First-principles data

C5H11NO in P21/c by r2SCAN+rVV10 => cell volume 571.0 Å³, number of atoms in the cell 72, volume per atom 7.930 Å³
Hg3V2O6 in P-1 by r2SCAN meta-GGA => cell volume 168.0 Å³, number of atoms in the cell 11
LaNi4Ir in Cmmm by r2SCAN meta-GGA => cell volume (12 atoms) 176.5 Å³
fluorite-type SrCl2 in Fm-3m by optB88-vdW => cell volume 338.5 Å³, number of formula units Z 4, volume per atom 28.21 Å³
rocksalt NaCl by MS2 => cell volume (8 atoms) 174.2 Å³, volume per atom 21.78 Å³
Hf3NbC3N in Amm2 by PET-MAD-S 1.6 (machine-learned potential) => cell volume 190.9 Å³, number of formula units Z 2
cubic NaO3Cl by SevenNet-l3i5 (machine-learned potential) => cell volume (20 atoms) 298.8 Å³
Bi12ThO20 in I23 by r2SCAN meta-GGA => cell volume 1091 Å³, number of atoms in the cell 66
Ga3SbTe6 in R3m by PBE+D3(BJ) => cell volume (hexagonal axes) 814.9 Å³, number of formula units Z 3
D022 VAl3 by WC => cell volume 116.2 Å³, number of formula units Z 2, volume per atom 14.52 Å³
C9H16Cl2NO8Pr in P-1 by r2SCAN+rVV10 => cell volume (Z = 2) 742.2 Å³
Ga2Al3SeI9 in R-3 by r2SCAN meta-GGA => cell volume (hexagonal axes) 3751 Å³, number of formula units Z 6
Nb3Mo3C4 in P4mm by r2SCAN meta-GGA => cell volume 123.0 Å³, number of formula units Z 1, volume per atom 12.30 Å³
Ga6Al2N5Sb3 in R3m by r2SCAN meta-GGA => cell volume (hexagonal axes) 820.2 Å³, number of formula units Z 3
LaPt4CuGa2 in C2/m by r2SCAN meta-GGA => cell volume (Z = 2) 279.3 Å³
GdGe26Si26Bi in R3m by r2SCAN meta-GGA => cell volume (hexagonal axes) 3532 Å³, number of atoms in the cell 162, volume per atom 21.80 Å³